DFT results

[r2SCAN meta-GGA] SrSiS2 (P21/m, #11): ρ = 2.70 g/cm³, E_compound − E_competing phases = 93 meV per atom
[r2SCAN meta-GGA] α-PbO2-type MgF2: bulk modulus B = 102 GPa [experiment: bulk modulus = 69 GPa (α-PbO2 type)]
[r2SCAN meta-GGA] AgSn5Sb3P (R3m, #160): average C_abs/V of a small sphere in water (λ = 700–1350 nm) = 2.1 μm² per μm³, average C_abs/V of a small sphere in water (λ = 400–700 nm) = 6.6 μm² per μm³
[a calculation of effective masses (r2SCAN on HSE06's structure, without spin-orbit coupling)] YCuW2O8 (P2/c, #13): splitting between the spin-up and spin-down valence band maxima = 0.00 eV